r2SCAN+D4 run on As4Te6 (arsenic tritelluride) (space group I-4) finished: mass per unit volume = 5.13 g/cm^3; vs experiment: As4Te6 (monoclinic, C2/m): density = 6.25 g/cm³